Calculations on Cs2CoF5 in I4mm with DFT (r2SCAN) yield a net magnetization of 0.0 μ_B/atom.

With DFT (PBEsol), we obtain for ordered In0.75Ga0.25As in P-4m2 a bulk modulus B of 58 GPa.

Calculations on CoSiTe3 in R-3 with hybrid DFT (HSE06) yield a calculated band-gap energy of 0.9 eV.

With DFT (PBEsol), we obtain for ZrSnS4 in I-4 a formation enthalpy of -0.7 eV per atom.